First-principles data

Q: What does r2SCAN give for hexagonal Pr3NbO4Cl6(11-20) surface in P63/m, #176 (terminated by Cl (out of OCl), with Cl, Cl, Cl (out of PrCl), Pr (out of PrCl), Pr, O (out of OCl) and OCl beneath)?
A: The surface energy is 0.35 J/m².

Q: What does r2SCAN+U give for the (0001) surface of MnPtF6 in R-3 (ending in half a plane of Mn over 3 F)?
A: The surface energy is 0.78 J/m².

Q: What does r2SCAN+rVV10 give for monoclinic TcGa31Sn8Sb16Te7I(010) surface in Cm, #8?
A: The surface energy is 0.63 J/m².

Task: estimate the mBEEF result for tetragonal YCuOSe(100) surface in P4/nmm, #129 (film thickness 5.8 Å) (remark: doubtful: it includes the strain energy of another functional's geometry).
Answer: surface energy 0.86 J/m²

Task: estimate the r2SCAN result for tetragonal Mg2MnPd6(301) surface in P42/mnm, #136.
Answer: surface energy 1.37 J/m²

Q: What does r2SCAN give for the (100) surface of LiMgAuSn in F-43m (ending in half a plane of MgSn over LiAu)?
A: The surface energy is 0.58 J/m².

Task: estimate the r2SCAN result for tetragonal Sc2Ni2Sn(111) surface in P4/mbm, #127 (non-spin-polarized).
Answer: surface energy 1.45 J/m²

Q: What does r2SCAN+SOC give for the (010) surface of Zr2TiIr2In3 in Amm2 (6.4 Å film) (remark: doubtful: it includes the strain energy of another functional's geometry)?
A: The surface energy is 1.94 J/m².

Q: What does r2SCAN+rVV10 give for tetragonal Pb3SnTe4(111) surface in P4/mmm, #123?
A: The surface energy is 0.37 J/m².

Task: estimate the r2SCAN result for the (111) surface of ZnAl2S4 in Fd-3m.
Answer: surface energy 0.72 J/m²

Q: What does r2SCAN give for the (10-14) surface of Pd3S2 in R32?
A: The surface energy is 0.62 J/m².

Q: What does r2SCAN give for the (001) surface of breyite (CaSiO3) in P-1 (ending in 2 O over O)?
A: The surface energy is 0.50 J/m².

Q: What does r2SCAN+rVV10 give for triclinic As15Te2S16Br15(101) surface in P1, #1 (remark: may be polar)?
A: The surface energy is 0.18 J/m².

Task: estimate the r2SCAN+rVV10 result for chalcopyrite ZnSnAs2(103) surface.
Answer: surface energy 0.89 J/m²

Task: estimate the PBEsol result for tetragonal Pb3SnS2Se2(110) surface in P4/mmm, #123 (film thickness 11.9 Å).
Answer: surface energy 0.22 J/m²

Q: What does r2SCAN give for the (20-1) surface of NbAs2 in C2/m (ending in As over As and Nb)?
A: The surface energy is 1.10 J/m².